{"compound": "Hg2STe", "space_group": "R3m", "method": "r2SCAN", "unit cell volume (hexagonal axes) [Å³]": 367.9, "number of atoms in the cell": 12, "volume per atom [Å³]": 30.66}